First-principles data

[r2SCAN+U] Ce3Th3O11 [Pm]: calculated band gap = 0.0 eV
[HISS] Ti2O [P42/mnm], on the lattice of Zr2O: calculated band gap = 0.0 eV